DFT results

[r2SCAN] BaCaTa2O7 (Immm): distance to the next valence band = 0.11 eV
[r2SCAN] Cs2NaVO4 (P21/m): distance to the next valence band = 0.00 eV
[r2SCAN+rVV10] BOF (Cm): distance to the next valence band = 0.51 eV
[r2SCAN] ZnSnAsP (Cc): distance to the next valence band = 0.00 eV
[r2SCAN+rVV10] C₁₀H₈ClN (Pca2₁): distance to the next valence band = 0.00 eV
[r2SCAN] Y₂Ag₃BiS₆ (C2/m): distance to the next valence band = 0.48 eV
[r2SCAN+rVV10] ordered MoTe₀.₅Se₁.₅ (P-6m2): distance to the next valence band = 1.08 eV
[r2SCAN] Li₂CaZrSe₄ (P2/m): distance to the next valence band = 0.00 eV
[r2SCAN+rVV10] cesium platinum iodide (Fm-3m): distance to the next valence band = 0.00 eV
[r2SCAN] Ba₆Ge₂O (P2₁/c): distance to the next valence band = 0.00 eV
[r2SCAN] ordered Rb₀.₅K₁.₅ZnPb (Pm): distance to the next valence band = 0.48 eV
[r2SCAN+rVV10] C6H9N3S3 (P63/m): distance to the next valence band = 0.00 eV
[r2SCAN+rVV10] Sn₂SiS₄ (P2₁/c): distance to the next valence band = 0.01 eV
[r2SCAN+rVV10] K3AgZr2Se6 (C2/m): distance to the next valence band = 0.15 eV
[r2SCAN+rVV10] Rb2Na3I5 (C2/m): distance to the next valence band = 0.06 eV
[r2SCAN] yttrium diselenide (P2₁/c): distance to the next valence band = 0.00 eV